DFT results

AFQMC run on CaSiF₆ [R-3] finished: cohesive energy = 5.228 eV/atom
PBEsol run on VLiS₂ [R3m] finished: magnetic moment = 0.00 μB/atom
r2SCAN run on Cd₂MgPbF₈ [P2/m] finished: electrons per atom (filled shells, Pb 6s) = 1.9, band centre from the valence band top (filled shells, Pb 6s) = -4.43 eV, electrons per atom (filled shells, Pb 6p) = 0.6, band centre from the valence band top (filled shells, Pb 6p) = -3.52 eV, electrons per atom (filled shells, Cd 4d) = 10, band centre from the valence band top (filled shells, Cd 4d) = -5.95 eV
HSE06 run on c-In₂O₃, substitutional C on the O site paired with substitutional W on the In site (remark: the host may rearrange around C_O–W_In(+8); C_O–W_In(+8) may not be converged; C_O–W_In(+7) has rearranged away from the named sites; the host may rearrange around C_O–W_In(+7); C_O–W_In(+7) may not be converged; a level of C_O–W_In may be missing) finished: transition level above valence band (+8/+7) = 0.29 eV, transition level below conduction band (+8/+7) = 2.31 eV
r2SCAN run on AlMn₂V₆ [C2/m] finished: electrons per atom (filled shells, V 3d) = 4.0, band centre from the Fermi level (filled shells, V 3d) = -1.47 eV, electrons per atom (filled shells, Mn 3d) = 5.8, band centre from the Fermi level (filled shells, Mn 3d) = -2.25 eV, electrons per atom (filled shells, Al 3p) = 2.6, band centre from the Fermi level (filled shells, Al 3p) = -2.97 eV
r2SCAN run on VSrTeO₆ [P312] finished: nearest neighbours (Te–O) = 1.93 Å, nearest neighbours (V–O) = 1.93 Å, nearest neighbours (Sr–O) = 2.56 Å
r2SCAN+rVV10 run on C₈H₇Co₂O₆P [Cc] finished: mean Bader basin volume (Co) = 9.2 Å³, mean Bader basin volume (H) = 5.8 Å³, mean Bader basin volume (C) = 10.1 Å³, mean Bader basin volume (P) = 3.5 Å³, mean Bader basin volume (O) = 13.9 Å³
r2SCAN+U run on FeBiCaO₅ [P2₁/c] finished: electrons per atom (filled shells, Bi 6s) = 1.0, band centre from the valence band top (filled shells, Bi 6s) = -9.04 eV, electrons per atom (filled shells, Bi 6p) = 1.1, band centre from the valence band top (filled shells, Bi 6p) = -4.12 eV, electrons per atom (filled shells, Fe 3d) = 5.7, band centre from the valence band top (filled shells, Fe 3d) = -5.36 eV